| compound | symmetry | method | mean on-site interatomic force constant (IFC) for Ag [N/m] | mean on-site interatomic force constant (IFC) for Cu [N/m] | mean on-site interatomic force constant (IFC) for F [N/m] |
|---|---|---|---|---|---|
| orthorhombic AgCu₄F₇ | #44 | r2SCAN | 32 | 199 | 106 |